crystal; symmetry; system; functional; result
FeNiZn2; P4/mmm, no. 123; (110) surface, 3.7 Å thick film; r²SCAN+rVV10; "N(E) within ~0.2 eV of E_F 0.614 states/eV per atom; maximum site-projected spin moment 2.858 μ_B"
CsCl-type HfRh; -; -; AM05; "N(E) within ~0.2 eV of E_F 0.890 states/eV per atom; average Fermi velocity 5.703 10⁵ m/s"
N2S6V; R3, no. 146; +0.75% (0001) biaxial strain; r²SCAN+rVV10; N(E) within ~0.2 eV of E_F 0.381 states/eV per atom
Hf3Zr3PtSb2; P-62m; -; MS0; N(E) within ~0.2 eV of E_F 0.595 states/eV per atom